Computed values

Formula  Case  Theory  Remark  Result
Al in place of Si at the interface of PtSi(110) on Si(111)  1.3×10¹⁴ per cm²  r²SCAN  an idealized interface; this method failed its lab check  barrier height for electrons (ΦB,n) 0.45 eV; φB,p 0.32 eV
Pt3Sn(111) on ZnTiO3(0001)  -  r2SCAN+rVV10 with HSE06 band edges  -  n-type SBH 2.11 eV
orthorhombic PtGe(001) on a cubic FeS2(100) substrate  -  r2SCAN+rVV10 with HSE06 band edges  this method failed a lab check: a barrier's change between two metals on one substrate  n-type SBH 0.66 eV; p-type SBH 1.58 eV
Ir(001) on corundum-type Al2O3(01−12)  -  r2SCAN+rVV10 with HSE06 band edges  -  n-type SBH 4.53 eV
film of YGa on AlN(000-1)  -  r2SCAN with HSE06 band edges  this method failed its lab check  n-type SBH 2.16 eV; p-type SBH 3.44 eV
Pm-3m PrCd(110) on Fm-3m CaF2(110)  -  r2SCAN+rVV10 with HSE06 band edges  this method failed a lab check: a barrier's change between two metals on one substrate; 4f levels left out  n-type SBH 1.91 eV; p-type SBH 7.58 eV
Mg(0001) on Sr-terminated SrHfO3(101)  -  r2SCAN+rVV10 with HSE06 band edges  -  n-type SBH 1.69 eV
tetragonal CuMnAs(001) on a cubic InAs(100) substrate  -  r2SCAN+rVV10 with HSE06 band edges  this method failed a lab check: a barrier's change between two metals on one substrate  n-type SBH -0.0611 eV; p-type SBH 0.352 eV
WSSe monolayer (Se side down) on a TaC(100) electrode  -  r2SCAN+rVV10 with HSE06 band edges  this method failed a lab check: a barrier's change between two contacts, against spectra  n-type SBH 0.451 eV; p-type SBH 1.479 eV
hexagonal Ru(0001) on a cubic RbCl(100) substrate  -  r2SCAN+rVV10 with HSE06 band edges  this method failed a lab check: a barrier's change between two metals on one substrate  n-type SBH 2.07 eV; p-type SBH 4.22 eV
interface between a-Al0.5Ba0.5O0.76N0.33 and GaN  -  r2SCAN with hybrid band edges  a learned potential made the glass; this method failed a lab check: barrier for electrons  electron tunneling barrier 1.02 eV
film of Tb on InAlAs2(001)  -  r2SCAN with HSE06 band edges  this method failed a lab check: a barrier's change between two contacts on one III–V crystal; this method failed a lab check: a barrier's change between two nitrides or other such compounds on Si or Ge; 4f levels left out  n-type SBH 0.05 eV; p-type SBH 1.31 eV
film of CaPb3 on O-terminated diamond(111)  -  r2SCAN with HSE06 band edges  this method failed its lab check  n-type SBH 4.13 eV; p-type SBH 1.16 eV
orthorhombic Zr3AlN(010) on a cubic ZnS(110) substrate  -  r2SCAN+rVV10 with HSE06 band edges  this method failed a lab check: a barrier's change between two metals on one substrate  n-type SBH 1.02 eV; p-type SBH 2.38 eV
film of Sc2Pt on 4H-SiC(000-1)  -  r2SCAN with HSE06 band edges  this method failed its lab check  n-type SBH 1.32 eV; p-type SBH 1.81 eV
monolayer WSe2 on NbN(100)  -  r2SCAN+rVV10 with HSE06 band edges  this method failed a lab check: a barrier's change between two contacts, against spectra  n-type SBH 0.327 eV; p-type SBH 1.422 eV